Experimental results

According to lab measurements, URu2Si2 (tetragonal, paramagnetic state, just above the Néel temperature) has a Sommerfeld coefficient of 180 mJ/(mol K²). In the laboratory, C (graphite, natural Madagascar graphite, fit below 1 K) shows a Sommerfeld coefficient of 0.0138 mJ/(mol K²). In the laboratory, PrRu4Sb12 (Im-3, filled skutterudite) shows a Sommerfeld coefficient of 59 mJ/(mol K²). In the laboratory, FeTi (Pm-3m, CsCl type, annealed) shows a Sommerfeld coefficient of 0.18 mJ/(mol K²). According to lab measurements, Re has a Sommerfeld coefficient of 2.3 mJ/(mol K²). According to lab measurements, CeNi2Ge2 (heavy-fermion low-temperature C/T) has a Sommerfeld coefficient of 350 mJ/(mol K²). In the laboratory, Nb0.203Mo0.282Ru0.336Rh0.076Pd0.103 (P63/mmc, hcp) shows a Sommerfeld coefficient of 2.68 mJ/(mol K²). According to lab measurements, UPt (polycrystal, fit below 10 K with spin-wave term) has a Sommerfeld coefficient of 110 mJ/(mol K²). In the laboratory, Mo shows a Sommerfeld coefficient of 1.91 mJ/(mol K²). According to lab measurements, Mg2Si0.4Sn0.6 (1.7e+20 carriers per cm³, n-type, Sb-doped (y = 0.015)) has a Sommerfeld coefficient of 0.579 mJ/(mol K²). According to lab measurements, Pu (α) has a Sommerfeld coefficient of 17 mJ/(mol K²). According to lab measurements, LaCu5 (polycrystal) has a Sommerfeld coefficient of 14.4 mJ/(mol K²). According to lab measurements, V has a Sommerfeld coefficient of 9.1 mJ/(mol K²). According to lab measurements, Tb (α') has a Sommerfeld coefficient of 3.71 mJ/(mol K²). According to lab measurements, YbRh2Si2 (approximate, inside antiferromagnetic phase) has a Sommerfeld coefficient of 1700 mJ/(mol K²). In the laboratory, Mn (α) shows a Sommerfeld coefficient of 11.8 mJ/(mol K²). In the laboratory, PrNi5 shows a Sommerfeld coefficient of 40.02 mJ/(mol K²). According to lab measurements, Ag has a Sommerfeld coefficient of 0.63 mJ/(mol K²). According to lab measurements, CeAl2 (Fd-3m, MgCu2 type, low-temperature value, zero field) has a Sommerfeld coefficient of 135 mJ/(mol K²). According to lab measurements, CeSn3.05 (Pm-3m, AuCu3 type) has a Sommerfeld coefficient of 65.6 mJ/(mol K²). In the laboratory, UNiGa (P-62m, ZrNiAl type, low-temperature C/T, lowest T or extrapolated to 0 K) shows a Sommerfeld coefficient of 59.1 mJ/(mol K²). According to lab measurements, YbPd (Pm-3m, polycrystal, CsCl-type, residual C/T as T approaches 0 K, in magnetically ordered state, approximate) has a Sommerfeld coefficient of 220 mJ/(mol K²). According to lab measurements, Ba has a Sommerfeld coefficient of 2.73 mJ/(mol K²). According to lab measurements, La has a Sommerfeld coefficient of 10.5 mJ/(mol K²). According to lab measurements, LiV2O4 (spinel, approximate, low-temperature heavy-fermion state) has a Sommerfeld coefficient of 399.7 mJ/(mol K²). In the laboratory, NaCo2O4 (approximate value) shows a Sommerfeld coefficient of 49.98 mJ/(mol K²). According to lab measurements, Ni has a Sommerfeld coefficient of 7.04 mJ/(mol K²). In the laboratory, Nb0.118Mo0.313Ru0.398Rh0.071Pd0.100 (hcp) shows a Sommerfeld coefficient of 3.35 mJ/(mol K²). In the laboratory, La shows a Sommerfeld coefficient of 10.1 mJ/(mol K²). According to lab measurements, Ti has a Sommerfeld coefficient of 3.35 mJ/(mol K²). In the laboratory, TaC (nearly stoichiometric, composition closest to 1:1) shows a Sommerfeld coefficient of 3.2 mJ/(mol K²). According to lab measurements, UGe2 (orthorhombic, residual value as T approaches 0 K) has a Sommerfeld coefficient of 35.1 mJ/(mol K²).